## orthorhombic CuAuSb2 in Amm2
PBEsol results
unit cell volume (8 atoms): 180.8 Å³
volume per atom: 22.60 Å³

## Cs2AgCuO2 in Amm2
r²SCAN results
unit-cell volume (Z = 4): 671.5 Å³

## trigonal ZnCdS2 in P3m1
PET-OMAD-S+D3(BJ) (machine-learned potential) results
unit cell volume (4 atoms): 85.03 Å³
volume per atom: 21.26 Å³

## In2Ga5AlP8 in P3m1
r²SCAN results
unit cell volume: 346.0 Å³
number of formula units Z: 1

## monoclinic silicon diselenide (SiSe2) in P2_1/c
r2SCAN+rVV10 results
cell volume V (Z = 8): 650.2 Å³
volume per atom: 27.09 Å³

## Ti2CuHg in P4/nmm
r²SCAN results
unit cell volume: 263.2 Å³
number of formula units Z: 4

## trigonal Al4In2AsP5 in P3m1
PBEsol results
volume of the conventional unit cell (12 atoms): 269.2 Å³

## orthorhombic tungsten ditelluride
HSEsol results
unit cell volume: 314.2 Å³
number of atoms in the cell: 12
volume per atom: 26.18 Å³

## beta-cristobalite silica in I-42d
PBEsol results
cell volume V (Z = 4): 182.0 Å³

## orthorhombic Mn5Fe2 in Immm
MACE-MPA-0 (machine-learned potential) results
unit-cell volume: 153.4 Å³
number of formula units Z: 2

## Sc2Zr17Cu6Ga3Si25S4 in Amm2
LDA results
cell volume V: 1805 Å³
number of atoms in the cell: 114

## monoclinic CrV2Te6 in C2/m
rev-vdW-DF2 results
remark: doubtful
unit cell volume (Z = 2): 441.7 Å³
volume per atom: 24.54 Å³